PBEsol gives CuRuW2 (I4/mmm, #139) a unit cell volume of 112.4 Å³, a number of atoms in the cell of 8 and a volume per atom of 14.05 Å³.
PBE gives Ga2AlAs3 (I-4m2) a cell volume (Z = 2) of 286.2 Å³.